Simulation summary

At the MS1 level, Ca3GeO5 (No. 215) shows a unit cell volume of 132.5 Å³ and a number of formula units Z of 1.
According to PET-MAD-S 1.6 (machine-learned potential), ZnPdAu6 (I4/mmm) has a unit cell volume (16 atoms) of 270.0 Å³ and a volume per atom of 16.87 Å³.
At the hybrid DFT (HSE06) level, ZnSiP2 (No. 33) shows a volume of the unit cell (Z = 12) of 916.8 Å³.
At the r2SCAN+U level, radium iron fluoride (RaFeF5) (No. 4) shows a unit cell volume of 209.0 Å³ and a number of formula units Z of 2.
At the r2SCAN+U level, Cu6B12O25 (No. 1) shows a unit-cell volume (43 atoms) of 380.1 Å³ and a volume per atom of 8.840 Å³.
According to DFT-PBE, Pr3O3I2Cl (C2/m) has a volume of the conventional unit cell (Z = 4) of 1036 Å³.
At the PET-MAD-S 1.6 (machine-learned potential) level, W6NbTaSi6Ge2 (No. 42) shows a volume of the conventional unit cell of 961.4 Å³ and a number of formula units Z of 4.
According to rev-vdW-DF2, SnGe6Se3Te4 (R3m) has a volume of the unit cell (hexagonal axes) of 1099 Å³ and a number of atoms in the cell of 42.
According to DFT (r2SCAN), the Nb-Ni-In compound Nb12NiIn3 (No. 47) has a cell volume V of 289.6 Å³, a number of formula units Z of 1 and a volume per atom of 18.10 Å³.
According to Stillinger-Weber (force field), Zn7CdSe2Te6 (No. 25) has a unit cell volume of 441.2 Å³ and a number of formula units Z of 1.
According to SevenNet-0 (machine-learned potential), Al5N2P2As (No. 160) has a volume of the unit cell (hexagonal axes) of 498.9 Å³ and a number of formula units Z of 3.
According to r2SCAN+U, ZnV2O10P2 (No. 43) has a volume of the conventional unit cell of 1262 Å³ and a number of formula units Z of 8.
According to DFT-PBEsol, InYZn (P-62m) has a unit-cell volume of 193.5 Å³ and a number of atoms in the cell of 9.
According to PET-OMat-S (machine-learned potential), the La-Ag-Ga-Al compound LaAgGa2Al (No. 119) has a unit cell volume (Z = 2) of 208.1 Å³ and a volume per atom of 20.81 Å³.
According to DFT (LDA), the Pd-Ag-Ga compound Pd2AgGa (No. 123) has a cell volume V (4 atoms) of 57.69 Å³ and a volume per atom of 14.42 Å³.
At the MACE-MPA-0 (machine-learned potential) level, indium gallium aluminum selenide (In2GaAlSe6) (No. 187) shows a conventional cell volume of 252.5 Å³, a number of formula units Z of 1 and a volume per atom of 25.25 Å³.